Crystal	Space group	Method	Result
Th(CO3)2	C2/c	r2SCAN	hole mass (along b) 2.9 m_e; hole mass (at 11° from the normal to the ab plane) 3.4 m_e; hole mass (at 11° from a) 7.4 m_e
CuReF6	Cc	r2SCAN	hole mass (at 19° from c) 4.8 m_e; hole mass (along b) 6.2 m_e; hole mass (at 19° from the normal to the bc plane) 9.2 m_e
Ca2PbSnS4	P2/m	r2SCAN	hole mass (normal to the ab plane) 0.31 m_e; hole mass (along a) 0.43 m_e; hole mass (along b) 0.43 m_e
tetragonal KMgP	P4/nmm	r2SCAN	hole mass (in the ab plane) 0.66 m_e; hole mass (along c) 13 m_e